Calculated properties

hybrid DFT (HSE06) run on ScSrS₂Cl in C2/m, monoclinic finished: calculated minimum direct band gap = 3.358 eV
DFT (r2SCAN) run on Zn₅Rh₆W in Cmmm, orthorhombic finished: unscreened intraband plasma energy = 3.44 eV, smallest eigenvalue of the unscreened plasma frequency tensor = 3.13 eV, lowest plasmon frequency = 14.35 eV, solar absorptance of an opaque sample = 43 %, luminous transmittance T_lum for a 10 nm thin film = 16 %, width of the energy range where the principal components of Re ε differ in sign = 0.00 eV
r2SCAN+rVV10 run on Cs3Pb2Br3Cl4 in Immm finished: E(VB) − E(VB−1) = 0.31 eV
r2SCAN shifted to the HSE06 gap run on ZnBe2S3 in Fdd2 finished: E_onset (direct absorption, α = 1/μm) = 5.20 eV, calculated excess of the optical onset over the energy gap = 1.10 eV, E_onset (direct absorption, α = 10/μm) = 5.55 eV, direct absorption coefficient at 589 nm = 0.00 per μm, ideal solar cell efficiency η (thickness L = 0.5 μm, direct absorption) = 0.0 %